Simulation summary

Within HSE06, ordered Sn0.75Si0.25O2 (C2) (remark: doubtful: it includes the strain energy of another functional's geometry) is found to have an energy relative to the composition-weighted average of SnO2 and SiO2 in their I-4 forms of 7.338 meV per atom.